Computed values

1. Bi2IrVTe6 (P3): r²SCAN+rVV10 crystal density 7.91 g/cm³, E_hull (compound itself excluded from the hull) 79 meV/atom, atomization energy per atom 3.55 eV per atom, electronic DOS g(EF) 0.44 per eV per atom
2. Be6Mn3Nb4 (R-3m): DFT (r2SCAN) crystal density 6.07 g/cm³, atomization energy per atom 4.59 eV per atom, electronic DOS g(EF) 0.532 per eV per atom
3. Bi3Pd5Sc2 (R-3m): r²SCAN+rVV10 crystal density 10.70 g/cm³, E_hull (compound itself excluded from the hull) 136 meV/atom, atomization energy per atom 4.39 eV per atom, electronic DOS g(EF) 0.44 per eV per atom
4. Al2Ca3Si2 (Immm): DFT (r2SCAN) crystal density 2.23 g/cm³, E_hull (compound itself excluded from the hull) 6 meV/atom, atomization energy per atom 3.75 eV per atom, electronic DOS g(EF) 0.24 per eV per atom
5. SnZn3Zr2 (Fmmm): DFT (r2SCAN) crystal density 7.54 g/cm³
6. Hf6CoN4 (Cmcm): DFT (r2SCAN) crystal density 13.42 g/cm³, E_hull (compound itself excluded from the hull) 1 meV/atom, atomization energy per atom 7.15 eV per atom, electronic DOS g(EF) 0.32 per eV per atom
7. SnSF2 (P3m1): r²SCAN+rVV10 crystal density 4.67 g/cm³, E_hull (compound itself excluded from the hull) 149 meV/atom, atomization energy per atom 3.83 eV per atom
8. PbSc2Te3Se (Pnma): DFT (r2SCAN) crystal density 6.11 g/cm³, E_hull (compound itself excluded from the hull) 46 meV/atom, atomization energy per atom 4.14 eV per atom